1. Hf1 O4 Si1 (I41/amd), silicon–oxygen divacancy (Vac_{Si}–Vac_{O}): PBE0 (remark: v_O–v_Si can rearrange into a lower defect; v_Si(-4) may not be converged; v_Si can rearrange into a lower defect) association energy (Vac_{O}^2+ + Vac_{Si}^4- → (Vac_{O}–Vac_{Si})^2-, > 0 is attractive) 5.92 eV, association energy (Vac_{O}^1+ + Vac_{Si}^4- → (Vac_{O}–Vac_{Si})^3-, > 0 is attractive) 3.41 eV
2. S1 Se5 W3 (Cm): DFT-LDA orientationally averaged effective hole mass (harmonic average) 0.831 m₀
3. B3 Ir1 U1 (P63/mmc): r2SCAN meta-GGA 2p orbital population per B atom (occupied states) 2.3, barycentre of the filled part of the B 2p band referenced to the Fermi energy -4.19 eV
4. Ga1 Pt7 (Fm-3m): r2SCAN with the coupling to phonons linear specific heat coefficient at the r2SCAN level 36.43 mJ/(mol K²)
5. Ga1 Mo1 O6 Rh1 (P42nm): r2SCAN meta-GGA principal component of the electric field gradient at the gallium site 1.10 ×10²¹ V/m², η_Q(Ga) 0.10, unsigned quadrupole coupling constant (QCC) of Ga 4.54 MHz, max. NQR freq. (Ga) 2.27 MHz, principal component of the electric field gradient at the rhodium site 2.39 ×10²¹ V/m², η_Q(Rh) 0.10
6. Sr2AgCuO4 (P4/mmm), at 300 K: r2SCAN meta-GGA (remark: metallic, and in good metals electrons carry most of the heat; the lattice part leaves out scattering by electrons, so may be too high) κ_L along a 5.3 W/m·K, lattice thermal conductivity κ_l in the b direction 5.3 W/m·K, lattice thermal conductivity along the c axis 4.3 W/m·K
7. HfAg3 (P4/nmm): r2SCAN+D4 width of the energy window where the principal components of Re ε differ in sign 0.00 eV, CIELAB chroma 1, lightness L* 83, a* 0.00, b* -1, smallest principal value of ħω_p 4.69 eV
8. CeOs4P12 (Im-3): RPBE elastic tensor component C33 329 GPa, elastic tensor component C44 115 GPa, elastic tensor component C66 115 GPa
9. NaMnScTe3 (Cmcm): r2SCAN+rVV10 electron effective mass m_e* along the a direction 0.83 m₀, effective electron mass in the c direction 1.6 m₀, effective electron mass in the b direction 3.5 m₀
10. Nb2 O9 Sr3 Zn1 (P-3m1), (11-21)-oriented surface, top layer O (out of NbO2), then SrO, NbO (out of NbO2) and SrO, from the bulk band edges: HSE06 hybrid DFT CBM depth below vacuum 1.84 eV
11. Ca2 Rh2 Zn15 (R-3m): r2SCAN meta-GGA bare Drude plasma energy 3.90 eV, lowest unscreened intraband plasma energy over electric-field directions 3.61 eV, lowest plasmon excitation energy 11.95 eV, −ε_1/ε_2 at 633 nm 0.66, opaque-surface solar absorptance α_sol 29 %, fraction of daylight transmitted by a 10-nm-thick film 23 %
12. ScHfS (P4/nmm): HSE06 hybrid DFT theoretical band-gap energy 0.00 eV
13. Ag2 Al1 Ga1 O4 (P-3m1), Ga on the Ag site (Ga_{Ag}): r2SCAN with HSE06 band edges (remark: further charges may be stable) (2+/1+) defect level above the top of the valence band 0.98 eV, (2+/1+) defect level below the bottom of the conduction band 1.44 eV, (1+/0) defect level above the top of the valence band 1.24 eV, donor ionization energy (1+/0) 1.19 eV
14. Hf1 Se8 Ti2 V1, I at the Se position (I_{Se}) (next to 1 Hf and 2 Ti) in a sheet, 1 of 16 replaced: r2SCAN meta-GGA electronic density of states near the Fermi level (within about 0.4 eV) 0.268 states/eV per atom, spin polarization P close to the Fermi level 68.97 %, total magnetic moment per cell 3.384 μB, largest single-site spin moment (m_max) 1.632 μB
15. Ba1 Cd2 F7 (I4/mmm): r2SCAN meta-GGA plasma frequency ω_p 1.02 eV, rms electron group velocity at E_F 0.78 ×10⁵ m/s, product of resistivity and mean free path 39.4 ×10⁻¹⁶ Ω m², lowest Drude plasma frequency 0.94 eV, largest intraband plasma frequency 1.06 eV, ρλ along the most favorable axis 36.1 ×10⁻¹⁶ Ω m²
16. Z-phase TaCrN, (100) in-plane biaxial strain of -0.5%: HISS minimum optical phonon frequency ω_min at the Γ point (imaginary modes negative) 119.1 1/cm